ScZr2Co4Ge2Si2 (space group #71) by r2SCAN meta-GGA -> shear elastic modulus 101 GPa, modulus of elasticity 246 GPa
PdAg7 (space group #225) by r2SCAN meta-GGA -> shear elastic modulus 35.0 GPa, modulus of elasticity 95.0 GPa, ν 0.36, crystallographic density Dx 10.6 g/cc, inverse volume compressibility 113 GPa, elastic anisotropy index Aᵁ 1.2
LaPd4Ge (space group #65) by r2SCAN meta-GGA -> shear elastic modulus 37.1 GPa, modulus of elasticity 102 GPa, ν 0.38, crystallographic density Dx 9.72 g/cc, inverse volume compressibility 136 GPa, elastic anisotropy index Aᵁ 0.98
La3Pd6Ga2 (space group #229) by r2SCAN meta-GGA -> shear elastic modulus 38 GPa, modulus of elasticity 98 GPa
2H-WTe2 (space group P63/mmc) by r²SCAN+rVV10 -> shear elastic modulus 32 GPa, modulus of elasticity 77 GPa [expt.: WTe2 (Pmn21): Young's modulus 149.1 GPa (monolayer)]
Ni2InSe2S (space group #9) by r2SCAN meta-GGA -> shear elastic modulus 24.0 GPa, modulus of elasticity 63.8 GPa, ν 0.33, crystallographic density Dx 5.50 g/cc, inverse volume compressibility 62.0 GPa, elastic anisotropy index Aᵁ 0.99
CaAu2Al (space group #194) by r2SCAN meta-GGA -> shear elastic modulus 35.8 GPa, modulus of elasticity 91.0 GPa, ν 0.27, crystallographic density Dx 9.22 g/cc, inverse volume compressibility 58.2 GPa, elastic anisotropy index Aᵁ 0.67
Ta4Fe2N (space group Fd-3m) by r2SCAN meta-GGA -> shear elastic modulus 134 GPa, modulus of elasticity 339 GPa
Y3InN2 (space group P63/mmc) by r2SCAN meta-GGA -> shear elastic modulus 70 GPa, modulus of elasticity 173 GPa
Sr3GaP3 (space group #64) by r²SCAN+rVV10 -> shear elastic modulus 29.8 GPa, modulus of elasticity 75.3 GPa, ν 0.26, crystallographic density Dx 3.82 g/cc, inverse volume compressibility 53.1 GPa, elastic anisotropy index Aᵁ 0.12
WCoB (space group #62) by r2SCAN meta-GGA -> shear elastic modulus 215 GPa, modulus of elasticity 536 GPa
Nd2Ni2In (space group #127) by r2SCAN meta-GGA -> shear elastic modulus 32.7 GPa, modulus of elasticity 85.9 GPa, ν 0.31, crystallographic density Dx 8.04 g/cc, inverse volume compressibility 76.7 GPa, elastic anisotropy index Aᵁ 0.56